Calculated properties

When LaZn2 in Imma, #74 is calculated with anisotropic Eliashberg theory in PBEsol, the superconducting temperature by anisotropic Eliashberg theory is 4.0 K.
When Tb3ReB7 in Cmcm is calculated with anisotropic Eliashberg theory in PBEsol, the superconducting temperature by anisotropic Eliashberg theory is 3.9 K.